First-principles data

Compound & Space group & Theory & Remark & Result \\
\hline
Sc$_4$Sb$_3$Te & Cmmm, orthorhombic & r2SCAN & - & cell volume (16 atoms) 408.6 Å³; volume per atom 25.54 Å³ \\
Sr$_3$Pd$_3$Ga$_2$Sn & Cm, monoclinic & r2SCAN & - & cell volume (36 atoms) 843.2 Å³ \\
Cu6GaSn & P-6m2 & PBEsol & - & cell volume (Z = 1) 103.6 Å³ \\
Nb4W2CoCu & R-3m & HSE06 & - & cell volume (hexagonal axes) 385.0 Å³; number of atoms in the cell 24 \\
ScGe$_2$SbTe$_5$ & Cm, monoclinic & HSE06 & - & cell volume 547.7 Å³; number of formula units Z 2 \\
Li$_2$AsPSe$_4$ & Cm, monoclinic & PBEsol & - & cell volume 320.6 Å³; number of atoms in the cell 16 \\
NbGe$_2$ & P6$_2$22, hexagonal & r2SCAN & - & cell volume (Z = 3) 145.6 Å³ \\
Co5Al3 & P3m1 & HSE06 & doubtful & cell volume 103.1 Å³; number of formula units Z 1; volume per atom 12.89 Å³ \\
antifluorite Rb$_2$S & Fm$\bar{3}$m, cubic & HSE06 & - & cell volume 471.5 Å³; number of formula units Z 4 \\
cubic SrF$_2$ & Fm$\bar{3}$m, cubic & r²SCAN0 & - & cell volume (12 atoms) 191.9 Å³ \\
MgSb$_2$S$_4$ & Pnma, orthorhombic & HSE06 & - & cell volume 655.2 Å³; number of formula units Z 4 \\
InAl$_4$P$_3$As$_2$ & R3m, rhombohedral & PBE & - & cell volume (hexagonal axes, 30 atoms) 689.0 Å³ \\